DFT results

Formula	Space group	System	Method	Remark	low-frequency dielectric constant
Na₃HF₂	Immm, No. 71	-1.6% uniaxial strain along [001]	GGA-PBEsol	-	6.3
GePo₃O₈	Ia-3, No. 206	-	HSE	-	23.0
CsBa2Cr2F11	I4/mmm	-	r2SCAN+U and HSE06	-	7.0
Sc4Se3STe2	C2	+2% biaxial strain in the (010) plane, other dimensions held	GGA-PBEsol	doubtful	24.9
InGaAl3N5	Imm2	-	r²SCAN	-	9.3
trithallium phosphate (Tl₃PO₄)	P6₃, No. 173	-	GGA-PBEsol	-	14.3
Na₃YP₂O₈	C2/m, No. 12	-	GGA-PBEsol	-	15.4
Nb2PS10	P21212	-	r2SCAN and r2SCAN+rVV10	-	5.7